DFT results

LiPrAg2P2 [P-3m1] by r²SCAN+rVV10 => mean free path above which phonons carry half of the heat at 300 K (Boltzmann transport, r²SCAN) 11.5 nm, r2SCAN BTE 4ph share of heat-carrying phonon scattering at T = 300 K 22.7 %
YbPo [Fm-3m] by DFT-r2SCAN => mean free path above which phonons carry half of the heat at 300 K (Boltzmann transport, r²SCAN) 30.1 nm, r2SCAN BTE 4ph share of heat-carrying phonon scattering at T = 300 K 22.5 %, r2SCAN isotope effect P = (κ_pure − κ_nat)/κ_nat on the lattice thermal conductivity at 300 K 0.48 %